CO2 (R32) by PET-OMAD-S (machine-learned potential) => cell volume V (hexagonal axes, Z = 9) 247.6 Å³
CsCl-type AlNi by PBE => cell volume V (2 atoms) 24.21 Å³, volume per atom 12.11 Å³
La3O6Y (Cm) by MACE-MPA-0+D3(BJ) (machine-learned potential) => volume of the unit cell 310.7 Å³, number of formula units Z 2
Co5CuGa4 (P4/mmm) by PET-OMat-S (machine-learned potential) => cell volume (Z = 1) 118.1 Å³
SeSn3Te5Zn3 (Cm) by rVV10 => cell volume V 792.8 Å³, number of formula units Z 2
CuAu-ordered GaInSb2 by PET-OMAD-S+D3(BJ) (machine-learned potential) => volume of the unit cell 121.4 Å³, number of atoms in the cell 4
Al3As2P (Cc) by GFN1-xTB (tight binding) => volume of the unit cell (Z = 4) 515.8 Å³, volume per atom 21.49 Å³
Cu2Hf2TaZr3 (I4mm) by BEEF-vdW => unit cell volume 314.8 Å³, number of formula units Z 2